orthorhombic MgZr2Ir2 (space group Immm) was studied in r²SCAN, where its reflection dip wavelength λ_dip equals 540 nm and its reflectance at the dip equals 41 %.
Hf6Ni16Si7 (space group Fm-3m) was studied in r²SCAN, where its reflection dip wavelength λ_dip equals 720 nm and its reflectance at the dip equals 46 %.
Within r²SCAN, hexagonal Sc3Au2Ga3 (space group P-62m) is found to have a reflection dip wavelength λ_dip of 460 nm and a reflectance at the dip of 46 %.
Y3MgO (space group Pm-3m) was studied in r²SCAN, where its reflection dip wavelength λ_dip equals 410 nm and its reflectance at the dip equals 47 %.
cubic TiAu2Zn (space group Fm-3m) was studied in r²SCAN, where its reflection dip wavelength λ_dip equals 570 nm and its reflectance at the dip equals 37 %.
Within r²SCAN, tetragonal YCoCuSi2 (space group I-4m2) is found to have a reflection dip wavelength λ_dip of 500 nm and a reflectance at the dip of 40 %.
Within r²SCAN, monoclinic Ti3C2O (space group C2/m) is found to have a reflection dip wavelength λ_dip of 560 nm and a reflectance at the dip of 27 %.
tetragonal Mn2Co2Pd2GaAl (space group P-4m2) was studied in r²SCAN, where its reflection dip wavelength λ_dip equals 440 nm and its reflectance at the dip equals 40 %.